r²SCAN gives TaNb4V (P4/mmm) a volume of the unit cell of 104.9 Å³ and a number of atoms in the cell of 6.
r²SCAN gives calcium ferrite-type CaAl2O4 (Pnma) a unit cell volume (28 atoms) of 262.6 Å³.
PBEsol predicts that stannite Cu2ZnGeS4 (I-42m) has a unit cell volume of 290.8 Å³ and a number of formula units Z of 2.
MACE-MPA-0 (machine-learned potential) gives Nb2C (P-3m1) a unit cell volume (3 atoms) of 42.18 Å³.
PBE gives HfTi3N2 (Amm2) a unit cell volume of 158.5 Å³ and a number of formula units Z of 2.
r2SCAN+U gives EuMn2O5 (Pbam) a cell volume (32 atoms) of 363.5 Å³.
PBEsol gives TiGeTe (P4/nmm) a cell volume V of 112.7 Å³, a number of atoms in the cell of 6 and a volume per atom of 18.78 Å³.
r2SCAN+rVV10 gives RuNi2Al3 (P-3m1) a conventional cell volume (Z = 1) of 73.29 Å³ and a volume per atom of 12.22 Å³.
PBE predicts that Cu4Mg4AsP3 (P-43m) has a cell volume of 204.4 Å³ and a number of formula units Z of 1.
PBEsol predicts that Ti2TaVSi4 (Pmmm) has a unit cell volume (Z = 1) of 112.7 Å³.
PET-OMat-S (machine-learned potential) gives CoPd3Ge2Si2 (Pm) a cell volume V (Z = 1) of 119.9 Å³.
HSE06 gives Ag2MgGeS4 (I-4) a cell volume (16 atoms) of 361.1 Å³.
r²SCAN gives Li5MnN4 (Pmmn) a volume of the conventional unit cell of 195.6 Å³ and a number of atoms in the cell of 20.
BEEF-vdW gives rock-salt InP (Fm-3m) a volume of the conventional unit cell of 172.5 Å³ and a number of atoms in the cell of 8.
r²SCAN gives Ni3Pt12Al (P4/mmm) a unit cell volume (16 atoms) of 230.2 Å³ and a volume per atom of 14.39 Å³.
r2SCAN+rVV10 predicts that Ba3N (P63/mcm) has a unit-cell volume (8 atoms) of 358.2 Å³ and a volume per atom of 44.78 Å³.